1. ZnV₂C (space group #160): r2SCAN average partial charge on vanadium by Bader partitioning 1.16 e, average partial charge on zinc by Bader partitioning -0.49 e, average partial charge on carbon by Bader partitioning -1.83 e
2. AgMgSc₂ (space group #123): r2SCAN average partial charge on scandium by Bader partitioning 1.29 e, average partial charge on silver by Bader partitioning -2.58 e